DFT results

Within r2SCAN, Al5Ni2Co3 (space group R-3m) is found to have a density of 6.13 g/cm³, an energy above competing phases of 2 meV/atom, a cohesive energy of 4.74 eV/atom and a states at Fermi level of 0.25 per eV per atom.

Within r2SCAN, ThRu2Ge2 (space group I4/mmm) is found to have a wavelength (dip in reflectance) of 420 nm and a reflectance (dip in reflectance) of 40 %.

Within r2SCAN+U, VGa4LiO8 (space group C2/m) is found to have a quadrupole coupling size (V) of 7.96 MHz and a highest NQR line (V) of 1.62 MHz.

Within LDA, Co substituting for Cr (site 2 of 3) in rhombohedral Cr2Se3 (space group R-3) (25% Co) is found to have a density of states within about 0.4 eV of the Fermi level of 0.666 states/eV per atom, a spin polarisation near the Fermi level of 34.83 %, a net spin moment of the cell of 9.011 μB and a largest spin moment on one atom of 2.660 μB.

Within r2SCAN, barium metatantalate (BaTa2O6) (space group Pbam) is found to have a quadrupole coupling size (Ta) of 1236 MHz and a highest NQR line (Ta) of 250 MHz.

Within r2SCAN, LaB2O4F (space group Pbca) is found to have a rms displacement along one axis at 298 K (La) of 0.076 Å, a rms displacement along one axis at 298 K (B) of 0.091 Å, a rms displacement along one axis at 298 K (O) of 0.112 Å and a rms displacement along one axis at 298 K (F) of 0.116 Å.

ReCa2NaO6 (space group P21/c) was studied in r2SCAN shifted to the HSE06 gap, where its refractive index at 589 nm (at 8° from c) equals 2.21, its refractive index at 589 nm (along b) equals 2.26 and its refractive index at 589 nm (nearly perpendicular to the bc plane) equals 2.26.

PdTiO4 (space group Cmmm) was studied in r2SCAN, where its interband onset equals 1.04 eV, its sunlight absorbed by an opaque piece equals 67 %, its daylight through a 10 nm film equals 45 %, its width of hyperbolic range equals 0.00 eV and its mean interband ε2 from 800 to 2500 nm equals 1.3.

Within r2SCAN with HSE06 band edges, substitutional Tb on the Ba site (Tb(Ba)) in BTO (BaTiO3) (space group Amm2) (remark: further charges may be stable; By its imaginary polar vibration the perfect crystal would distort at 0 K, and these numbers are for the undistorted form; 4f levels left out) is found to have a transition level above valence band (+1/0) of 3.74 eV and a transition level below conduction band (+1/0) of 0.00 eV.

Within r2SCAN + SOC, SnNi7 (space group P-6m2) is found to have a bound on the energy product of 43 kJ/m³ and a spin magnetisation of 0.46 T.

NbAg3P2Cl2 (space group Fmm2) was studied in r2SCAN+rVV10, where its density equals 5.479 g/cm³, its mean distance to the nearest neighbour equals 2.416 Å, its lattice constant a equals 8.967 Å, its lattice constant b equals 11.05 Å, its lattice constant c equals 6.719 Å and its mean distance from the Ag site to its first shell of neighbours equals 2.749 Å.

Within HSE06, CsPO3 (space group P21/c) is found to have a theoretical least direct gap of 7.31 eV.

Within r2SCAN+U+rVV10, CeMnInCl6 (space group P-31c) is found to have a distance to the next valence band of its spin of 0.00 eV and a distance to the valence top of the other spin of 1.01 eV.

Within HSE06 + SOC, the In0.4375Al0.5625As–GaAs heterointerface, pseudomorphic on GaAs(001) is found to have an electron barrier from the first layer into the second of -0.192 eV, a hole barrier from the first layer into the second of -0.172 eV, a theoretical first layer's gap of 1.669 eV and a theoretical second layer's gap of 1.304 eV.

Al3CuZr3Si2 (space group P-62m) was studied in r2SCAN (remark: metallic, and in good metals electrons carry most of the heat), where its bulk over shear modulus equals 1.67, its longitudinal sound speed equals 6.80 km/s, its transverse sound speed equals 3.93 km/s, its mean sound speed equals 4.36 km/s, its Debye temperature equals 509 K and its minimum lattice thermal conductivity equals 1.3 W/(m K).

Na2AcBiSe4 (space group P2/m) was studied in r2SCAN+SOC (remark: doubtful), where its mean electron mass equals 0.37 electron masses.

In8CuLa2 (space group P4/mmm) was studied in r2SCAN, where its interband ε2 (0.5 eV) equals 107, its interband ε2 (0.75 eV) equals 58, its interband ε2 (1 eV) equals 39, its interband ε2 (1.25 eV) equals 37, its interband ε2 (1.5 eV) equals 36 and its interband ε2 (2 eV) equals 23.

Within r2SCAN+U, FeO5S (space group C2/c) is found to have an elastic constant (C46) of -3.2 GPa.

GaAuMn4N2 (space group P-6m2) was studied in r2SCAN, where its resistivity times mean free path along worst axis equals 63.9 ×10⁻¹⁶ Ω m².

Within HSE06 + SOC, electrons in Sr4ZrTi3O12 (space group Pmmm) is found to have a Seebeck coefficient at 600 K (doping 1e+18 per cm³) of -690 μV/K, a Seebeck coefficient at 600 K (doping 1e+19 per cm³) of -492 μV/K, a Seebeck coefficient at 600 K (doping 1e+20 per cm³) of -297 μV/K and a Seebeck coefficient at 600 K (doping 1e+21 per cm³) of -124 μV/K.

C15H10F3NO2 (space group P21) was studied in r2SCAN, where its r2SCAN gap without the coupling equals 3.01 eV.

ZnRh3Zr2 (space group P-3m1) was studied in r2SCAN, where its interband ε2 (3 eV) equals 18 and its interband ε2 (5 eV) equals 14.

Within r2SCAN, the (001) surface of MgPtAu2O4 (space group P2/m) (ending in 2 Au over 2 O, from the bulk band edges) is found to have a surface ionization energy of 5.13 eV.

AgCrTeF2 (space group P4/mmm) was studied in r2SCAN, where its theoretical band gap with spin-orbit coupling equals 0.00 eV.